r2SCAN+U gives monoclinic Cu₈MnAl₁₅O₃₂ in C2/m, monoclinic a shear modulus of 91 GPa and a Young's modulus of 238 GPa.

HSE gives a S-site vacancy (V_S) in rocksalt barium sulfide (remark: further charges may be stable) a transition level above valence band (+2/+1) of 1.88 eV, a transition level below conduction band (+2/+1) of 1.24 eV, a transition level above valence band (+1/0) of 3.04 eV and a transition level below conduction band (+1/0) of 0.08 eV.

r²SCAN gives YCu2F8 in I422 (remark: has imaginary modes; without LO-TO splitting) a top optical phonon of 567 cm-1.

r²SCAN predicts that orthorhombic Y₆GaSi₂ in Immm, orthorhombic has an interband ε2 (3 eV) of 12 and an interband ε2 (5 eV) of 6.9.

GGA-PBEsol gives monoclinic ordered W₀.₂Mo₀.₈ in C2/m, monoclinic a density of states within about 0.2 eV of the Fermi level of 0.610 states/eV per atom.

r²SCAN predicts that the (100) surface of SrTm2S4 in Pnma (ending in Sr over S, from the bulk band edges) (remark: 4f levels left out) has a surface ionization energy of 4.85 eV.

GGA-PBEsol predicts that orthorhombic YHfPt₆ in Amm2, orthorhombic has an energy of formation of -1.07 eV/atom.

HSE predicts that the (100) facet of tetragonal BaAuAgGe₂ in I4̄m2, tetragonal (4.6 Å slab) has a theoretical band gap of 0.00 eV.

GGA-PBEsol gives inverse perovskite La₃InN a density of states within about 0.2 eV of the Fermi level of 0.521 states/eV per atom.

Experimentally, ZrF4 (monoclinic, C2/c) has a refractive index of 1.59 (at 589 nm, single value). r²SCAN gives orthorhombic zirconium tetrafluoride (ZrF₄) in Fdd2, orthorhombic a lowest optical phonon at the zone centre (negative if imaginary) of 80.60 cm⁻¹, a mean electronic relative permittivity of 2.246 and a long-wavelength refractive index (mean over directions) of 1.499.

HSE predicts that the (010) facet of monoclinic Y₂O₂(O₂) in C2/m, monoclinic (YO₂ termination above YO₂, from the bulk band edges) has a surface electron affinity of -0.14 eV.

r2SCAN+rVV10 gives Li2Nb4O11 in C2/m a volume of 13.6 Å³/atom.

r²SCAN gives trigonal Ca₂RhC₂ in P3̄m1, trigonal a unscreened plasma energy of free electrons of 3.31 eV, a least unscreened plasma energy over polarisations of 2.23 eV, a lowest plasmon of 10.09 eV, an interband onset of 0.94 eV, a sunlight absorbed by an opaque piece of 60 % and a daylight through a 10 nm film of 34 %.

r²SCAN gives orthorhombic Ca₅Sn in Cmmm, orthorhombic a plasma frequency of 2.61 eV, a rms Fermi velocity of 3.98 ×10⁵ m/s, a resistivity times mean free path of 31.0 ×10⁻¹⁶ Ω m², a lowest plasma frequency of 2.58 eV, a highest plasma frequency of 2.66 eV and a resistivity times mean free path along best axis of 26.8 ×10⁻¹⁶ Ω m².

r²SCAN predicts that Gd4GeO8 in Pnma has an elastic constant (C44) of 50.2 GPa, an elastic constant (C55) of 55.2 GPa and an elastic constant (C66) of 57.2 GPa.

r2SCAN+rVV10 gives cubic BaSrAuBi in F4̄3m, cubic an electrons per atom (filled shells, Bi 6p) of 4.8 and a band centre from the valence band top (filled shells, Bi 6p) of -1.36 eV.

HSE gives ZrVI6 in P-31m a theoretical band gap of 2.18 eV.

r²SCAN gives rhombohedral Y₄CN in R3̄m, rhombohedral a bulk modulus of 72 GPa.

HSE predicts that α-quartz beryllium fluoride has a theoretical band gap of 10.91 eV.

HSE predicts that orthorhombic BaAg₂Nb₂O₇ in Imm2, orthorhombic has a theoretical least direct gap of 2.92 eV and a theoretical band gap with spin-orbit coupling of 2.87 eV.

HSE gives monoclinic Li₂Dy₂HfS₆ in C2/m, monoclinic (remark: 4f levels left out) a theoretical band gap of 2.67 eV.

r2SCANh predicts that monoclinic Bi₄Ge₅O₁₄(CO₄) in Pm, monoclinic has a net moment of 0.00 μB/atom.

r²SCAN predicts that hexagonal MgRh₃B₂ in P6/mmm, hexagonal has a field gradient Vzz (Mg) of -0.13 ×10²¹ V/m², a field gradient's asymmetry (Mg) of 0.00, a quadrupole coupling size (Mg) of 0.607 MHz, a highest NQR line (Mg) of 0.182 MHz, a field gradient Vzz (Rh) of -3.77 ×10²¹ V/m² and a field gradient's asymmetry (Rh) of 0.04.

r²SCAN gives tetragonal Rb₈Au₅Cl in I4̄, tetragonal a mean Bader basin volume (Rb) of 30.5 Å³, a mean Bader basin volume (Au) of 51.7 Å³ and a mean Bader basin volume (Cl) of 41.3 Å³.